Simulation summary

TlAlO2 (Fd-3m, #227), n-type carriers by HSE06 + spin-orbit coupling → max. power factor/τ (Seebeck magnitude ≥ 100 μV/K, T = 300 K) 2.6 ×10¹⁰ W/(m K² s)
Ba3P2S8 (barium orthothiophosphate) (P-3m1, #164), n-type carriers by HSE06 + spin-orbit coupling → (S²σ/τ)_max at T = 300 K 3.8 ×10¹⁰ W/(m K² s), (S²σ/τ)_max at T = 600 K 10 ×10¹⁰ W/(m K² s), (S²σ/τ)_max at T = 900 K 16 ×10¹⁰ W/(m K² s)
LaAlTe2 (Pm, #6), n-type carriers by HSE06 + spin-orbit coupling → max. power factor/τ (Seebeck magnitude ≥ 100 μV/K, T = 300 K) 5.3 ×10¹⁰ W/(m K² s), max. power factor/τ (Seebeck magnitude ≥ 100 μV/K, T = 600 K) 34 ×10¹⁰ W/(m K² s)
Ga2AlTe3 (C2/m, #12), holes in the valence band by HSE06 + spin-orbit coupling → (S²σ/τ)_max at T = 300 K 6.8 ×10¹⁰ W/(m K² s), (S²σ/τ)_max at T = 600 K 14 ×10¹⁰ W/(m K² s), (S²σ/τ)_max at T = 900 K 22 ×10¹⁰ W/(m K² s)